(HCl)2(Cl2) (Cm); r²SCAN+rVV10; ΔE_f: -0.46 eV/atom